Simulation summary

- BaRuN (P42/mmc): PBEsol+DMFT electronic heat capacity coefficient γ 9.921 mJ/(mol K²)
- Ta4TiFe (C2/m): PBEsol+DMFT electronic heat capacity coefficient γ 18.504 mJ/(mol K²)
- La4PdPt3Si4 (Cc): PBEsol+DMFT electronic heat capacity coefficient γ 21.56 mJ/(mol K²)
- VPd5Au2 (I4/mmm), (100) surface, 3.9 Å film: PBEsol+DMFT electronic heat capacity coefficient γ 38.016 mJ/(mol K²)